Simulation summary

* monoclinic TaSi4C5 (space group No. 8): PET-OMat-S (machine-learned potential) volume of the conventional unit cell (20 atoms) 224.8 Å³
* monoclinic Hg5ZnS5Te (space group No. 8): hybrid DFT (HSE06) volume of the conventional unit cell (24 atoms) 714.8 Å³
* monoclinic C2H4N2O2 (space group No. 14): rVV10 volume of the conventional unit cell 176.3 Å³, number of atoms in the cell 20
* SrIrPd2Ga4 (space group R-3m): DFT (r2SCAN) volume of the conventional unit cell (hexagonal axes, Z = 3) 443.5 Å³
* cubic V4P (space group No. 221): DFT-PBE (remark: doubtful) volume of the conventional unit cell (5 atoms) 79.28 Å³
* hexagonal TaB2 (tantalum diboride) (space group No. 194): DFT-PBEsol volume of the conventional unit cell 115.8 Å³, number of formula units Z 4
* BaCaF4 (space group P4/mmm): DFT (r2SCAN) volume of the conventional unit cell 98.88 Å³, number of formula units Z 1
* CdHgZnSe3 (space group P3m1): revPBE volume of the conventional unit cell 172.8 Å³, number of atoms in the cell 6, volume per atom 28.80 Å³
* monoclinic VMoFe2As4 (space group No. 6): DFT-PBEsol volume of the conventional unit cell (8 atoms) 115.8 Å³, volume per atom 14.48 Å³
* Ca3Al2Ge3O12 (space group Ia-3d): DFT (r2SCAN) volume of the conventional unit cell (160 atoms) 1779 Å³
* Ag9Cu (space group P4/mmm): EAM (force field) volume of the conventional unit cell 166.7 Å³, number of formula units Z 1
* cubic NaLi3Mg4Sb4 (space group No. 215): r2SCAN+rVV10 volume of the conventional unit cell 299.6 Å³, number of formula units Z 1
* monoclinic Be2Si2PSb3 (space group No. 5): r2SCAN+D4 volume of the conventional unit cell 354.6 Å³, number of atoms in the cell 16, volume per atom 22.16 Å³
* YCo3 (space group R-3m): DFT (r2SCAN) volume of the conventional unit cell (hexagonal axes) 528.8 Å³, number of atoms in the cell 36
* trigonal Sn2Sb2O5 (space group No. 164): DFT (LDA) volume of the conventional unit cell (Z = 1) 138.3 Å³, volume per atom 15.36 Å³
* orthorhombic MgSnAs2 (space group No. 33): r2SCAN+rVV10 volume of the conventional unit cell (16 atoms) 438.1 Å³
* tetragonal TaTiZnGa (space group No. 119): HSE03+SOC volume of the conventional unit cell 125.9 Å³, number of formula units Z 2
* hexagonal ScRuGe (space group No. 189): PET-OMat-S (machine-learned potential) volume of the conventional unit cell 147.5 Å³, number of formula units Z 3
* tetragonal Hf6CoIn (space group No. 123): DFT (r2SCAN) volume of the conventional unit cell 164.4 Å³, number of atoms in the cell 8
* hexagonal TaRh5 (space group No. 189): N12 volume of the conventional unit cell 85.11 Å³, number of atoms in the cell 6
* double perovskite Sr2ErNbO6: DFT (r2SCAN) volume of the conventional unit cell (Z = 2) 278.0 Å³, volume per atom 13.90 Å³
* tetragonal Hg2GeSe4 (space group No. 82): RPBE volume of the conventional unit cell 432.4 Å³, number of atoms in the cell 14
* monoclinic Cs3Lu3Hf2S10 (space group No. 8): r2SCAN+rVV10 volume of the conventional unit cell (Z = 2) 1035 Å³, volume per atom 28.75 Å³
* monoclinic CCl3F3Si (space group No. 12): optB88-vdW volume of the conventional unit cell 616.6 Å³, number of atoms in the cell 32
* tetragonal HfZr3S8 (space group No. 121): SevenNet-0+D3(BJ) (machine-learned potential) volume of the conventional unit cell 482.7 Å³, number of formula units Z 2
* trigonal La2YScO6 (space group No. 156): SevenNet-l3i5 (machine-learned potential) volume of the conventional unit cell 147.5 Å³, number of atoms in the cell 10
* monoclinic Y8In3GaO2 (space group No. 6): DFT (r2SCAN) volume of the conventional unit cell (14 atoms) 362.6 Å³
* trigonal VSnSe4 (space group No. 156): PBE+D3(BJ) volume of the conventional unit cell (6 atoms) 135.4 Å³
* monoclinic In3BiTe (space group No. 11): r2SCAN+rVV10 volume of the conventional unit cell (Z = 2) 318.5 Å³
* monoclinic Sc2Ti4O11 (space group No. 12): r2SCAN+D3(BJ)-ATM volume of the conventional unit cell (Z = 2) 398.2 Å³
* hexagonal Hf3Ta2Ir3 (space group No. 193): DFT (r2SCAN) volume of the conventional unit cell (16 atoms) 289.4 Å³
* orthorhombic Na2Li3Fe5O10 (space group No. 59): r2SCAN+U+rVV10 volume of the conventional unit cell (40 atoms) 384.4 Å³